Simulation summary

Compound & Space group & Method & Electron density of states mass [m_e] & Effective density of conduction states at 300 K [per cm³] & Distance to the next conduction band of its spin [eV] & Hole density of states mass [m_e] & Effective density of valence states at 300 K [per cm³] & Distance to the next valence band of its spin [eV] \\
\hline
PaRb$_{2}$I$_{2}$Cl$_{4}$ & #139 & r2SCAN+rVV10 & 17 & 1.8e+21 & 0.09 & 23 & 2.7e+21 & 2.27 \\